* LiSrYMg3N4 (P21/m): r2SCAN meta-GGA unit-cell volume 264.4 Å³, number of atoms in the cell 20
* zinc-blende gallium antimonide: RPBE unit cell volume 253.1 Å³, number of formula units Z 4
* molybdenum hexafluoride (MoF6) (No. 162): HSE06+D3 (remark: doubtful: two programs disagree under rev-vdW-DF2) cell volume V 106.6 Å³, number of atoms in the cell 7
* Li2CaTiO4 (No. 121): r2SCAN meta-GGA cell volume V 177.6 Å³, number of formula units Z 2
* K4Ge(P2S6)2 (C2/c): vdW-DF-cx volume of the conventional unit cell (Z = 4) 2127 Å³
* Li4AgAl (Immm): r2SCAN meta-GGA unit-cell volume (12 atoms) 191.8 Å³, volume per atom 15.98 Å³
* Sr2Ru4Ge2AsP (Amm2): DFT (PBEsol) cell volume 364.8 Å³, number of formula units Z 2
* BaGeTe2 (No. 166): r2SCAN meta-GGA unit cell volume (hexagonal axes) 421.4 Å³, number of formula units Z 3
* InAlP2 (P-6m2): DFT (PBEsol) volume of the unit cell (4 atoms) 88.40 Å³
* IrPdGe (No. 129): rSCAN unit cell volume (Z = 2) 94.42 Å³
* MnFe4O8 (No. 12): r2SCAN+U unit cell volume 281.6 Å³, number of atoms in the cell 26
* Ca2PdZnP2 (P-6m2): vdW-DF-cx unit cell volume (6 atoms) 117.7 Å³
* MgPtO2 (No. 166): DFT (PBE) cell volume (hexagonal axes, 12 atoms) 140.4 Å³, volume per atom 11.70 Å³
* Pb2Sn2MgCdSe6 (C2): r2SCAN meta-GGA conventional cell volume 633.4 Å³, number of formula units Z 2, volume per atom 26.39 Å³
* niobium oxide diiodide (NbOI2) (No. 5): r2SCAN+D3(BJ) volume of the unit cell 436.5 Å³, number of formula units Z 4, volume per atom 27.28 Å³
* B1 thulium antimonide: r2SCAN meta-GGA unit cell volume 239.0 Å³, number of formula units Z 4
* (NH4)4P4O12 (No. 64): r2SCAN+rVV10 unit cell volume (144 atoms) 1384 Å³
* 2H-calcium digermanide: DFT-LDA unit cell volume 133.9 Å³, number of atoms in the cell 6
* Pd6ZnSb (No. 123): r2SCAN meta-GGA conventional cell volume (8 atoms) 123.0 Å³
* copper cobalt tin sulfide (Cu2CoSnS4) (No. 42): DFT (PBEsol) volume of the unit cell (32 atoms) 595.9 Å³
* Zn4TeSe3 (P-43m): DFT (PBEsol) cell volume 189.8 Å³, number of formula units Z 1, volume per atom 23.73 Å³
* Fe4Al2O9 (No. 165): r2SCAN meta-GGA volume of the conventional unit cell (30 atoms) 285.3 Å³, volume per atom 9.510 Å³
* Sn3CdS4 (No. 221): DFT (PBEsol) unit cell volume (Z = 1) 181.2 Å³
* W2TaVC2 (No. 8): DFT (PBEsol) unit cell volume (12 atoms) 147.4 Å³, volume per atom 12.28 Å³
* PdSnF8 (No. 2): r2SCAN+rVV10 cell volume (Z = 2) 256.2 Å³, volume per atom 12.81 Å³
* Ge7Sn (No. 38): GFN1-xTB (tight binding) volume of the unit cell (16 atoms) 403.6 Å³, volume per atom 25.23 Å³
* Ta2NbSiC4 (P3m1): TM volume of the conventional unit cell (Z = 1) 103.8 Å³
* TiSnS4 (P2/m): vdW-DF conventional cell volume 142.0 Å³, number of atoms in the cell 6
* InGaBN3 (No. 156): DFT (PBEsol) cell volume (6 atoms) 64.67 Å³
* Y6ScPd3 (No. 36): r2SCAN meta-GGA unit cell volume (Z = 4) 1071 Å³
* SnGe4SiN8 (No. 160): PET-OMAD-S (machine-learned potential) cell volume V (hexagonal axes) 428.5 Å³, number of formula units Z 3, volume per atom 10.20 Å³
* SnGeSi6O16 (No. 71): DFT (PBEsol) unit cell volume 411.5 Å³, number of formula units Z 2